- NbNiIn in F-43m: DFT-r2SCAN bulk modulus 150 GPa
- MnN2S2 in P-1: r²SCAN+rVV10 bulk modulus 20 GPa
- ZrPdGa in P63/mmc: DFT-HSE06 bulk modulus 136 GPa
- Y3Zr3Sb2As4 in P-1: DFT-PBEsol bulk modulus 95 GPa
- anti-K2NiF4-type Sr4Sb2O: r²SCAN+rVV10 bulk modulus 45 GPa
- HfNb15 in Pm-3m: DFT-r2SCAN bulk modulus 168 GPa
- MoTlF6 in Fm-3m: MACE-MPA-0 (machine-learned potential) bulk modulus 13 GPa
- Sr3Au2Al4 in C2/m: DFT-r2SCAN bulk modulus 50 GPa